DFT results

CaAgBiF6 (P4_2nm, tetragonal) | r2SCAN | 2p orbital population per F atom (occupied states): 5.7 | band center ε_2p − E_VBM of occupied F states: -3.94 eV